DFT results

Crystal & Space group & Theory & Result \\
\hline
WTa2B2 & P4/mbm & PBE & unit cell volume 123.1 Å³; number of formula units Z 2 \\
sodium azide (NaN3) & I4/mcm & r2SCAN+D3(BJ)-ATM & unit cell volume 195.4 Å³; number of formula units Z 4 \\
NiLi4F7 & F-43m & SevenNet-0 (machine-learned potential) & unit cell volume (48 atoms) 605.1 Å³ \\
MoTaCAs & P3m1 & PBEsol & unit cell volume (Z = 1) 53.31 Å³ \\
CdNaSb & P4/nmm & vdW-DF-cx & unit cell volume 163.8 Å³; number of formula units Z 2 \\
TaAgZn2 & P4mm & r2SCAN & unit cell volume 62.29 Å³; number of formula units Z 1 \\
TlI & P21/m & r2SCAN+rVV10 & unit cell volume 152.7 Å³; number of atoms in the cell 4; volume per atom 38.17 Å³ \\
La2OCl & R-3m & HSE06 & unit cell volume (hexagonal axes) 251.4 Å³; number of formula units Z 3; volume per atom 20.95 Å³ \\
Si2CGe & P3m1 & PBEsol & unit cell volume 60.37 Å³; number of atoms in the cell 4 \\
Ge2ZrHfO6 & Pmm2 & MACE-MPA-0 (machine-learned potential) & unit cell volume 144.3 Å³; number of formula units Z 1 \\
Mo5Ti & P4/mmm & PW91 & unit cell volume 95.03 Å³; number of atoms in the cell 6 \\
cadmium chloride (CdCl2) & P-3m1 & LDA & unit cell volume (Z = 1) 66.14 Å³ \\
NdLi2Te2 & P-3m1 & r2SCAN & unit cell volume 267.1 Å³; number of atoms in the cell 10; volume per atom 26.71 Å³ \\
Al2Cd2CaSe6 & P1 & PBEsol & unit cell volume 308.6 Å³; number of atoms in the cell 11; volume per atom 28.06 Å³ \\
Zr5Fe4Si3 & C2 & PBEsol & unit cell volume (Z = 2) 421.3 Å³; volume per atom 17.55 Å³ \\
GaPt2Fe & I4/mmm & r2SCAN & unit cell volume 114.0 Å³; number of atoms in the cell 8; volume per atom 14.25 Å³ \\
LiMg(NH3)2(BH4)3 & P63/m & r2SCAN & unit cell volume 411.0 Å³; number of formula units Z 2 \\
AlAu2Ti & Fm-3m & PBEsol & unit cell volume 259.3 Å³; number of atoms in the cell 16; volume per atom 16.21 Å³ \\
VNi3Te4 & P-43m & r2SCAN & unit cell volume (8 atoms) 186.2 Å³ \\
CoPd2ZrO6 & P1 & r2SCAN & unit cell volume (20 atoms) 222.4 Å³ \\
Li5RbAs2 & R-3m & r2SCAN & unit cell volume (hexagonal axes) 465.1 Å³; number of atoms in the cell 24; volume per atom 19.38 Å³ \\
Rh17S15 & Pm-3m & r2SCAN & unit cell volume 983.7 Å³; number of atoms in the cell 64 \\
Ga3In2As4Sb & I-4m2 & PBEsol & unit cell volume (20 atoms) 519.5 Å³ \\
CuMnP4 & P2/m & HSE06 & unit cell volume (Z = 1) 80.79 Å³ \\